Calculated properties

At the rSCAN level, BaCd [Pm-3m] shows a unit cell volume of 76.65 Å³ and a number of formula units Z of 1. At the r²SCAN level, RbAg3Sb2 [C2/m] shows a cell volume (24 atoms) of 642.7 Å³. At the GGA-PBEsol level, RbCrS2O8 [P-3] shows a cell volume V (12 atoms) of 166.3 Å³ and a volume per atom of 13.86 Å³. According to GGA-PBEsol, Ba2AsP7 [P1] has a conventional cell volume of 253.7 Å³ and a number of formula units Z of 1. According to r²SCAN, Zr3Ga4 [Immm] has a volume of the unit cell of 260.9 Å³ and a number of atoms in the cell of 14. At the r²SCAN level, BeHgGe2As4 [Ama2] shows a volume of the unit cell (32 atoms) of 719.6 Å³. At the PET-MAD-S 1.6+D3(BJ) (machine-learned potential) level, SrMgS2O8 [R-3] shows a cell volume (hexagonal axes, Z = 3) of 414.1 Å³. At the GGA-PBEsol level, In2GaAl2As5 [Imm2] shows a cell volume V of 496.0 Å³ and a number of formula units Z of 2. At the r²SCAN level, La2MgGeO6 [R-3] shows a volume of the unit cell (hexagonal axes, 30 atoms) of 351.9 Å³. According to GGA-PBEsol, Ruddlesden-Popper Sr2MoO4 has a conventional cell volume (14 atoms) of 192.4 Å³ and a volume per atom of 13.74 Å³. According to HSE, ordered Mg0.5Zn0.25Cd0.25Se [Cm] has a volume of the unit cell (16 atoms) of 418.8 Å³. According to r2SCAN+rVV10, perovskite CaHfO3 has a unit-cell volume (20 atoms) of 251.8 Å³. According to r²SCAN, Li2ThGeSe3S [Pm] has a unit cell volume (8 atoms) of 185.5 Å³ and a volume per atom of 23.19 Å³. At the r²SCAN level, KTa3S6 [P-62m] shows a unit-cell volume of 239.4 Å³ and a number of formula units Z of 1. At the GGA-PBEsol level, FrMnBr3 [P63/mmc] (remark: not the ground state) shows a volume of the conventional unit cell of 322.7 Å³ and a number of atoms in the cell of 10. According to MACE-MPA-0 (a learned potential that was trained on PBE), at its own relaxed structure and not DFT's, antifluorite Mg2Pb has a volume of the unit cell (12 atoms) of 330.5 Å³. At the r²SCAN level, InB6N4As3 [Imm2] shows a volume of the conventional unit cell (28 atoms) of 288.2 Å³. According to r²SCAN, SrAgAs [P63/mmc] has a unit cell volume (6 atoms) of 149.4 Å³. According to r2SCAN+rVV10, Eu2CuAuBi2 [P3m1] has a unit-cell volume of 157.8 Å³, a number of formula units Z of 1 and a volume per atom of 26.30 Å³. At the GGA-PBE level, c-BAs shows a conventional cell volume (Z = 4) of 111.9 Å³. At the r²SCAN level, Lu2CrO6 [I-42m] shows a unit cell volume of 230.6 Å³ and a number of formula units Z of 2. At the rev-vdW-DF2 level, AgLi7O4 [Cm] shows a volume of the unit cell (24 atoms) of 226.2 Å³ and a volume per atom of 9.424 Å³. According to HSEsol, CeIn3 [Pm-3m] has a volume of the unit cell (4 atoms) of 101.6 Å³ and a volume per atom of 25.41 Å³. According to r²SCAN, Co6GaP2 [P-62m] has a unit-cell volume of 100.6 Å³ and a number of formula units Z of 1. According to r²SCAN, Sn2Zn3Te2O3 [P1] has a unit cell volume of 209.8 Å³ and a number of atoms in the cell of 10. At the HISS level, RhAlF6 [R-3] shows a cell volume V (hexagonal axes) of 277.8 Å³, a number of atoms in the cell of 24 and a volume per atom of 11.57 Å³. At the r2SCAN+rVV10 level, PdAsS [P213] shows a unit cell volume (12 atoms) of 212.4 Å³. At the GFN1-xTB (tight binding) level, InGa2SbN4 [P-42m] shows a cell volume of 112.9 Å³ and a number of atoms in the cell of 8. According to MACE-MPA-0+D3(BJ) (machine-learned potential), Hg3As2I2 [C2/m] has a cell volume of 431.4 Å³ and a number of atoms in the cell of 14. According to r²SCAN, B4 MgS has a unit-cell volume (4 atoms) of 90.32 Å³ and a volume per atom of 22.58 Å³. At the r²SCAN level, La2PdAs2 [P63/mmc] shows a cell volume V of 253.9 Å³, a number of atoms in the cell of 10 and a volume per atom of 25.39 Å³. At the r²SCAN level, In4Hf2SnO12 [P1] shows a unit cell volume (Z = 1) of 232.9 Å³ and a volume per atom of 12.26 Å³.